Simulation summary

Zr₅Pt₀.₇₅Ir₂.₂₅ [P6₃/mcm], random mixed crystal by r2SCAN → mixing energy -3.6 meV/atom, interaction parameter -0.052 eV per shared site, density 11.04 g/cm³, volume above Vegard's law 0.0 %
SrAgRhGe₂ [I4/mmm], random mixed crystal by r2SCAN → mixing energy 74.1 meV/atom, interaction parameter 0.741 eV per shared site, density 7.28 g/cm³, volume above Vegard's law -0.2 %
Hf2Si0.5Ni0.5 [I4/mcm], random alloy by r2SCAN → mixing energy 44.8 meV/atom, interaction parameter 0.537 eV per shared site, net spin moment 0.00 μB/atom, density 12.15 g/cm³, volume above Vegard's law 0.6 %
LuNi0.5Mn0.5O3 [Pnma], random alloy by r²SCAN+U → mixing energy -56.1 meV/atom, interaction parameter -1.123 eV per shared site, net spin moment 0.50 μB/atom, density 8.80 g/cm³, volume above Vegard's law -0.9 %
HfₓPt₁₋ₓSe₂ (x = 0.857) [P3̄m1], random mixed crystal by r²SCAN+rVV10 → mixing energy 31.5 meV/atom, interaction parameter 0.772 eV per shared site, net spin moment 0.00 μB/atom, density 7.55 g/cm³, volume above Vegard's law 0.8 %
(WₓTa₁₋ₓ)₂B (x = 0.75) [I4/mcm], random mixed crystal by r2SCAN (remark: The cell didn't keep the structure that is given, since the atoms of one kind of site moved 0.16 Å together, so its values are those of a distorted form) → mixing energy -23.0 meV/atom, interaction parameter -0.184 eV per shared site, density 16.6 g/cm³, volume above Vegard's law -0.1 %
(YₓDy₁₋ₓ)₂O₃ (x = 0.25) [Ia3̄], random mixed crystal by r2SCAN → mixing energy 0.1 meV/atom, interaction parameter 0.001 eV per shared site, density 7.50 g/cm³, volume above Vegard's law 0.0 %
BiₓSc₁₋ₓFeO₃ (x = 0.25) [R3c], random mixed crystal by r²SCAN+U → mixing energy 32.6 meV/atom, interaction parameter 0.869 eV per shared site, net spin moment 0.00 μB/atom, density 5.59 g/cm³, volume above Vegard's law -0.1 %
LuNi0.5Co0.5O3 [Pnma], random alloy by r²SCAN+U → mixing energy 5.5 meV/atom, interaction parameter 0.111 eV per shared site, net spin moment 0.10 μB/atom, density 9.20 g/cm³, volume above Vegard's law 0.6 %
CuₓAg₁₋ₓAlTe₂ (x = 0.375) [I4̄2d], random mixed crystal by r²SCAN+rVV10 → mixing energy 5.5 meV/atom, interaction parameter 0.095 eV per shared site, density 5.35 g/cm³, volume above Vegard's law -0.1 %
ZrTe1.5Se1.5 [P21/m], random alloy by r²SCAN+rVV10 → mixing energy 22.0 meV/atom, interaction parameter 0.117 eV per shared site, density 6.08 g/cm³, volume above Vegard's law 2.6 %
Pb0.633Rh0.367Se [Fm-3m], random alloy by r²SCAN+rVV10 (remark: The cell didn't keep the structure that is given, since its atoms moved up to 1.2 Å from their sites and it was strained by 4%, so its values are those of a distorted form) → mixing energy 55.4 meV/atom, interaction parameter 0.477 eV per shared site, density 8.49 g/cm³, volume above Vegard's law 1.4 %
BeTe₁₋ₓSeₓ (x = 0.892) [F4̄3m], random mixed crystal by r2SCAN → mixing energy 14.7 meV/atom, interaction parameter 0.306 eV per shared site, density 4.36 g/cm³, volume above Vegard's law 0.1 %
Y0.738La0.262OF [P4/nmm], random alloy by r2SCAN → mixing energy 17.0 meV/atom, interaction parameter 0.264 eV per shared site, density 5.36 g/cm³, volume above Vegard's law 0.7 %
SrₓCa₁₋ₓTa₂O₆ (x = 0.667) [Pnma], random mixed crystal by r2SCAN → mixing energy 4.1 meV/atom, interaction parameter 0.168 eV per shared site, density 7.55 g/cm³, volume above Vegard's law 0.1 %
ZrGeₓSi₁₋ₓO₄ (x = 0.25) [I4₁/a], random mixed crystal by r2SCAN → mixing energy 3.1 meV/atom, interaction parameter 0.099 eV per shared site, density 5.37 g/cm³, volume above Vegard's law 0.1 %
HfₓSi₁₋ₓO₂ (x = 0.925) [P2₁/c], random mixed crystal by r2SCAN → mixing energy 38.9 meV/atom, interaction parameter 1.684 eV per shared site, density 9.71 g/cm³, volume above Vegard's law 1.3 %
Mg(VₓAl₁₋ₓ)₂O₄ (x = 0.375) [I4₁/amd], random mixed crystal by r²SCAN+U → mixing energy 11.9 meV/atom, interaction parameter 0.177 eV per shared site, density 3.83 g/cm³, volume above Vegard's law 0.3 %
GaₓAl₁₋ₓAs (x = 0.109) [F4̄3m], random mixed crystal by r2SCAN → mixing energy 1.3 meV/atom, interaction parameter 0.026 eV per shared site, density 3.87 g/cm³, volume above Vegard's law 0.0 %
AgIn0.233Rh0.767O2 [R-3m], random alloy by r2SCAN → mixing energy 4.6 meV/atom, interaction parameter 0.104 eV per shared site, density 7.74 g/cm³, volume above Vegard's law -0.2 %
VₓRu₁₋ₓO₂ (x = 0.5) [Pmma], random mixed crystal by r²SCAN+U → mixing energy 18.9 meV/atom, interaction parameter 0.227 eV per shared site, net spin moment 0.16 μB/atom, density 5.85 g/cm³, volume above Vegard's law 0.5 %
Ni₃Ge₀.₅Ga₀.₅ [Pm3̄m], random mixed crystal by r2SCAN → mixing energy -1.2 meV/atom, interaction parameter -0.019 eV per shared site, net spin moment 0.16 μB/atom, density 9.28 g/cm³, volume above Vegard's law 0.0 %
NbₓTa₁₋ₓB₂ (x = 0.5) [P6/mmm], random mixed crystal by r2SCAN → mixing energy -3.5 meV/atom, interaction parameter -0.042 eV per shared site, density 9.57 g/cm³, volume above Vegard's law 0.0 %
Nb₁₋ₓAuₓ (x = 0.25) [Im3̄m], random mixed crystal by r2SCAN → mixing energy -57.7 meV/atom, interaction parameter -0.308 eV per shared site, density 11.1 g/cm³, volume above Vegard's law -0.7 %
Ti₂.₅Sc₂.₅Ge₃ [P6₃/mcm], random mixed crystal by r2SCAN → mixing energy 60.4 meV/atom, interaction parameter 0.387 eV per shared site, density 5.20 g/cm³, volume above Vegard's law -0.3 %
V₅SSe₃ [I4/m], random mixed crystal by r2SCAN (remark: The cell didn't keep the structure that is given, since the atoms of one kind of site moved 0.16 Å together, so its values are those of a distorted form) → mixing energy 8.8 meV/atom, interaction parameter 0.105 eV per shared site, net spin moment 0.00 μB/atom, density 5.41 g/cm³, volume above Vegard's law 2.4 %
(MoₓNb₁₋ₓ)₂C (x = 0.238) [P3̄1m], random mixed crystal by r2SCAN → mixing energy -26.3 meV/atom, interaction parameter -0.218 eV per shared site, density 8.11 g/cm³, volume above Vegard's law -0.3 %
Ni0.233Co0.767Al [Pm-3m], random alloy by r2SCAN → mixing energy 9.2 meV/atom, interaction parameter 0.103 eV per shared site, density 6.19 g/cm³, volume above Vegard's law 0.4 %
Cu₂Zn₀.₇₅Mg₀.₂₅SiS₄ [Pmn2₁], random mixed crystal by r2SCAN → mixing energy 0.8 meV/atom, interaction parameter 0.036 eV per shared site, density 3.88 g/cm³, volume above Vegard's law 0.0 %